Simulation summary

LDA run on AgCd6Sn [P4/mmm] (remark: doubtful) finished: mean density of states in a window of roughly ±0.2 eV centred on E_F = 0.326 states/eV per atom
r2SCAN+rVV10 with HSE06 band edges run on cubic ZnS(110) contacted by V(110) (remark: this method failed a lab check: a barrier's change between two metals on one substrate) finished: electron injection barrier = 0.943 eV, hole injection barrier = 2.46 eV
r2SCAN with HSE06 band edges run on ordered Mg0.25Zn0.75S [I-42m], S_Zn center, Wyckoff 4d, x = 0, y = 0.5, z = 0.25, most favourable chemical potentials for this defect (remark: further charges may be stable) finished: defect formation energy at the valence band maximum (q = +3) = 1.53 eV, defect formation energy at the valence band maximum (q = +2) = 1.17 eV, defect formation energy at the valence band maximum (q = +1) = 1.50 eV, defect formation energy at the valence band maximum (q = 0) = 2.28 eV, defect formation energy at the valence band maximum (q = -1) = 4.23 eV, defect formation energy at the valence band maximum (q = -2) = 6.71 eV
HSE06 with spin–orbit coupling run on In0.5Ga0.5As/In0.125Al0.875As on In0.25Al0.75As(001) finished: conduction band offset (In0.125Al0.875As relative to In0.5Ga0.5As) = 0.629 eV, valence band offset (In0.5Ga0.5As relative to In0.125Al0.875As) = 0.512 eV, calculated energy gap of In0.5Ga0.5As = 0.727 eV, calculated energy gap of In0.125Al0.875As = 1.87 eV
r2SCAN+rVV10 run on Hg3ZrS2Cl6 [P-3m1] finished: average electron effective mass = 1.20 mₑ
r2SCAN run on CoZr4S8 [C2/m] finished: local magnetic moment on Co = 1.86 Bohr magnetons
r2SCAN run on Ge2N2O [Cc] finished: static dielectric constant = 7.7
r2SCAN+rVV10 run on Mg(10-10) on top of PbSe(100) (remark: this method failed a lab check: work of separation) finished: work of interfacial separation = 0.782 J/m^2